We ran GGA-PBE on rock salt PbSe (at 2 GPa) and found that its bulk modulus B0 is 56 GPa. Experiment gives PbSe (clausthalite, Fm-3m) at ambient pressure a bulk modulus of 54 GPa.